{"compound": "BaNiNpSe3", "space_group": "Cmcm", "method": "r2SCAN+rVV10", "cohesive energy E_c [eV per atom]": 4.99, "density of states at the Fermi level [per eV per atom]": 0.40, "band value of the electronic specific heat coefficient [mJ/(mol K²)]": 5.64, "theoretical density [g/cm^3]": 7.29, "formation enthalpy with spin-orbit coupling [eV per atom]": -1.606}
{"compound": "VPdAl2", "space_group": "P4/mmm", "method": "DFT (r2SCAN)", "cohesive energy E_c [eV per atom]": 4.57, "density of states at the Fermi level [per eV per atom]": 0.36, "band value of the electronic specific heat coefficient [mJ/(mol K²)]": 3.40, "theoretical density [g/cm^3]": 6.07}
{"compound": "In12Ga2Sn5", "space_group": "C2/m", "method": "DFT (r2SCAN)", "cohesive energy E_c [eV per atom]": 2.59, "density of states at the Fermi level [per eV per atom]": 0.47, "band value of the electronic specific heat coefficient [mJ/(mol K²)]": 21.1, "theoretical density [g/cm^3]": 6.89, "formation enthalpy with spin-orbit coupling [eV per atom]": 0.079}
{"compound": "Ti3VAl2N2", "space_group": "P3m1", "method": "DFT (r2SCAN)", "cohesive energy E_c [eV per atom]": 5.62, "density of states at the Fermi level [per eV per atom]": 0.43, "band value of the electronic specific heat coefficient [mJ/(mol K²)]": 8.16, "theoretical density [g/cm^3]": 4.51}